First-principles data

Task: estimate the MACE-MPA-0+D3(BJ) (machine-learned potential) result for Hg1 Se2 Zn1 (P63mc).
Answer: conventional cell volume 207.7 Å³, number of atoms in the cell 8 and volume per atom 25.97 Å³

Q: What does r²SCAN give for Rh2Au2Zn3 (I4/mmm)?
A: The unit-cell volume (14 atoms) is 203.6 Å³ and the volume per atom is 14.54 Å³.

Task: estimate the r2SCAN+SOC result for B2 Co1 Ir2 Sc1 (Cccm).
Answer: unit cell volume (24 atoms) 288.1 Å³

Task: estimate the PBE result for rock-salt LuTe (Fm-3m).
Answer: volume of the conventional unit cell 220.5 Å³ and number of atoms in the cell 8